crystal	symmetry	method	result
Hf3TiZn2	P4/mmm	DFT (r2SCAN)	average QTAIM atomic volume of Hf 19.2 Å^3; average QTAIM atomic volume of Ti 14.8 Å^3; average QTAIM atomic volume of Zn 19.5 Å^3
Y<sub>6</sub>FeSb<sub>2</sub>	P-62m, No. 189	r²SCAN+rVV10	average QTAIM atomic volume of Y 20.3 Å^3; average QTAIM atomic volume of Fe 38.3 Å^3; average QTAIM atomic volume of Sb 42.3 Å^3
CsBa<sub>2</sub>Zn<sub>2</sub>F<sub>9</sub>	R3m, No. 160	DFT (r2SCAN)	average QTAIM atomic volume of Cs 27.4 Å^3; average QTAIM atomic volume of Ba 23.1 Å^3; average QTAIM atomic volume of Zn 8.7 Å^3; average QTAIM atomic volume of F 13.5 Å^3
Ba<sub>2</sub>PoO<sub>4</sub>	I4/mmm, No. 139	DFT (r2SCAN)	average QTAIM atomic volume of Ba 25.6 Å^3; average QTAIM atomic volume of Po 14.8 Å^3; average QTAIM atomic volume of O 16.3 Å^3
Pd<sub>13</sub>In<sub>3</sub>	Amm2, No. 38	DFT (r2SCAN)	average QTAIM atomic volume of Pd 16.0 Å^3; average QTAIM atomic volume of In 14.5 Å^3
Ca3TeO6	R-3	DFT (r2SCAN)	average QTAIM atomic volume of Ca 12.1 Å^3; average QTAIM atomic volume of Te 8.5 Å^3; average QTAIM atomic volume of O 16.0 Å^3
Ni<sub>3</sub>Al<sub>2</sub>	Fdd2, No. 43	DFT (r2SCAN)	average QTAIM atomic volume of Ni 15.3 Å^3; average QTAIM atomic volume of Al 5.9 Å^3
Ca<sub>2</sub>Mg<sub>3</sub>Au<sub>2</sub>In	Cm, No. 8	DFT (r2SCAN)	average QTAIM atomic volume of Ca 15.6 Å^3; average QTAIM atomic volume of Mg 12.5 Å^3; average QTAIM atomic volume of Au 43.3 Å^3; average QTAIM atomic volume of In 34.4 Å^3
Rb<sub>2</sub>PbO<sub>3</sub>	Pnma, No. 62	DFT (r2SCAN)	average QTAIM atomic volume of Rb 26.0 Å^3; average QTAIM atomic volume of Pb 17.0 Å^3; average QTAIM atomic volume of O 17.7 Å^3
Zr<sub>3</sub>CuZn<sub>8</sub>	R3m, No. 160	DFT (r2SCAN)	average QTAIM atomic volume of Zr 16.2 Å^3; average QTAIM atomic volume of Cu 16.4 Å^3; average QTAIM atomic volume of Zn 15.6 Å^3
SrAc2H4S2	I4/mmm	DFT (r2SCAN)	average QTAIM atomic volume of Sr 19.2 Å^3; average QTAIM atomic volume of Ac 23.8 Å^3; average QTAIM atomic volume of H 12.3 Å^3; average QTAIM atomic volume of S 28.4 Å^3
Sc<sub>4</sub>OsHg<sub>3</sub>	P4/mmm, No. 123	DFT (r2SCAN)	average QTAIM atomic volume of Sc 11.4 Å^3; average QTAIM atomic volume of Os 26.8 Å^3; average QTAIM atomic volume of Hg 29.3 Å^3
Sc<sub>2</sub>Rh<sub>2</sub>Zn	Immm, No. 71	DFT (r2SCAN)	average QTAIM atomic volume of Sc 11.2 Å^3; average QTAIM atomic volume of Rh 24.1 Å^3; average QTAIM atomic volume of Zn 15.8 Å^3
Sc<sub>2</sub>Pt<sub>2</sub>Sn	C2/c, No. 15	DFT (r2SCAN)	average QTAIM atomic volume of Sc 11.3 Å^3; average QTAIM atomic volume of Pt 25.2 Å^3; average QTAIM atomic volume of Sn 23.2 Å^3
quadruple perovskite BiMn<sub>7</sub>O<sub>12</sub>	C2/m, No. 12	r²SCAN+U	average QTAIM atomic volume of Bi 15.7 Å^3; average QTAIM atomic volume of Mn 8.2 Å^3; average QTAIM atomic volume of O 11.3 Å^3
K<sub>6</sub>BaO<sub>4</sub>	P6<sub>3</sub>mc, No. 186	DFT (r2SCAN)	average QTAIM atomic volume of K 21.2 Å^3; average QTAIM atomic volume of Ba 24.1 Å^3; average QTAIM atomic volume of O 22.0 Å^3